When WSn [P6/mmm] is calculated with r2SCAN meta-GGA, the ρ0λ along c is 8.515 10⁻¹⁶ Ω m².

When TaHf2C2N [I4mm, tetragonal] is calculated with r2SCAN meta-GGA, the ρ0λ along c is 19.13 10⁻¹⁶ Ω m².

When InHf5 [P4/mmm, tetragonal] (in the unit cell of Nb5In) is calculated with r2SCAN meta-GGA, the ρ0λ along c is 25.69 10⁻¹⁶ Ω m².

We ran DFT (PBEsol) on Cu2AgTi [I4/mmm, tetragonal] (in the unit cell of TiRhCu2) and found that its ρ0λ along c is 31.07 10⁻¹⁶ Ω m².

When CuZr3 [P4/mmm, tetragonal] is calculated with DFT (PBEsol), the ρ0λ along c is 19.22 10⁻¹⁶ Ω m².

When MgYCu2Si2 [P-3m1] (on the lattice of MgYPt2Si2) is calculated with r2SCAN meta-GGA, the ρ0λ along c is 11.70 10⁻¹⁶ Ω m².

When NiRu2Y3 [P4/mmm, tetragonal] is calculated with r2SCAN meta-GGA, the ρ0λ along c is 12.45 10⁻¹⁶ Ω m².